Calculated properties

MACE-MPA-0 (machine-learned potential) run on tetragonal BrCs₂INa₂Se [I4mm] finished: unit cell volume (14 atoms) = 638.8 Å³
HSE06 hybrid DFT run on tetragonal HgSnTe₄Tl₂ [I-42m] finished: unit cell volume = 542.4 Å³, number of formula units Z = 2, volume per atom = 33.90 Å³
rev-vdW-DF2 run on rhombohedral Cl₂LiN₂Zr₂ [R-3m] finished: unit cell volume (hexagonal axes, Z = 3) = 336.6 Å³, volume per atom = 16.03 Å³
r2SCAN meta-GGA run on trigonal AsIn₃Sb₂ [P3m1] finished: unit cell volume = 197.9 Å³, number of atoms in the cell = 6, volume per atom = 32.98 Å³
optB88-vdW run on Au3Li [Pm-3m] finished: unit cell volume = 67.69 Å³, number of formula units Z = 1, volume per atom = 16.92 Å³
r2SCAN+D4 run on Mn15Si26 [I-42d] finished: unit cell volume (164 atoms) = 1891 Å³
r2SCAN meta-GGA run on zinc blende ZnTe finished: unit cell volume (Z = 4) = 228.4 Å³
r2SCAN meta-GGA run on trigonal P₂Ru₃ [P-3m1] finished: unit cell volume (Z = 1) = 68.80 Å³, volume per atom = 13.76 Å³
r2SCAN meta-GGA run on ZrW3Si2 [Fmm2] finished: unit cell volume (24 atoms) = 371.0 Å³
DFT-LDA run on monoclinic Au₂LaMgZn₂ [C2/m] finished: unit cell volume = 232.1 Å³, number of formula units Z = 2
PET-MAD-S 1.6+D3(BJ) (machine-learned potential) run on rhombohedral ordered Cd₀.₅Zn₀.₅S [R3m] finished: unit cell volume (hexagonal axes, 12 atoms) = 264.1 Å³
r2SCAN meta-GGA run on tetragonal CdHg₂MgTe₄ [I-4] finished: unit cell volume = 559.8 Å³, number of formula units Z = 2, volume per atom = 34.99 Å³
r2SCAN meta-GGA run on hexagonal B₂Co₃Tb [P6/mmm] finished: unit cell volume = 64.56 Å³, number of formula units Z = 1, volume per atom = 10.76 Å³
PET-OMat-S (machine-learned potential) run on tetragonal CaSm [P4/mmm] finished: unit cell volume (Z = 1) = 73.33 Å³, volume per atom = 36.66 Å³
SOGGA run on tetragonal CdRh₁₀Zn [I4/mmm] finished: unit cell volume = 330.1 Å³, number of formula units Z = 2
HSEsol run on antifluorite potassium selenide finished: unit cell volume = 439.9 Å³, number of formula units Z = 4
HSE06+D3 run on Bi2Sn2Se5 [P-3m1] finished: unit cell volume (9 atoms) = 240.3 Å³, volume per atom = 26.70 Å³
r2SCAN meta-GGA run on Pd8C [Fm-3m] finished: unit cell volume (36 atoms) = 511.9 Å³, volume per atom = 14.22 Å³
DFT (PBEsol) run on orthorhombic HfSn [Pnma] finished: unit cell volume = 174.4 Å³, number of atoms in the cell = 8
DFT-LDA run on rock salt zirconium nitride finished: unit cell volume = 92.99 Å³, number of atoms in the cell = 8
r2SCAN+rVV10 run on TlCdCl2F [P21/m] finished: unit cell volume (10 atoms) = 241.7 Å³
r2SCAN meta-GGA run on orthorhombic Cs₂Na₂Te₄Ti [C222] finished: unit cell volume (18 atoms) = 779.1 Å³, volume per atom = 43.28 Å³
r2SCAN meta-GGA run on trigonal Al₂COTi₄ [P-3m1] finished: unit cell volume = 107.0 Å³, number of formula units Z = 1, volume per atom = 13.37 Å³
PET-MAD-S 1.6 (machine-learned potential) run on monoclinic Mg₃SSe₅Zn₃ [Cm] finished: unit cell volume = 573.2 Å³, number of formula units Z = 2
HSE06+D3 run on rhombohedral indium monoselenide [R3m] finished: unit cell volume (hexagonal axes, Z = 6) = 337.3 Å³, volume per atom = 28.11 Å³
vdW-DF-cx run on ZrO2 [P42/nmc] finished: unit cell volume (6 atoms) = 67.44 Å³, volume per atom = 11.24 Å³
optPBE-vdW run on RhCu2Sn [C2/m] finished: unit cell volume (Z = 2) = 119.6 Å³
DFT-LDA run on monoclinic ordered Cd₀.₅Hg₀.₅Se [Cm] finished: unit cell volume (16 atoms) = 435.4 Å³
revPBE run on stephanite (Ag₅S₄Sb) (remark: it relaxed far from the starting structure) finished: unit cell volume = 982.8 Å³, number of atoms in the cell = 40
r2SCAN meta-GGA run on tetragonal CrHfIn₅ [P4/mmm] finished: unit cell volume = 156.1 Å³, number of formula units Z = 1
PET-OMat-S (machine-learned potential) run on rhombohedral KO₂Sc [R-3m] finished: unit cell volume (hexagonal axes, Z = 3) = 168.9 Å³
optB88-vdW run on SnPtSe4 [C2/m] finished: unit cell volume (Z = 2) = 298.0 Å³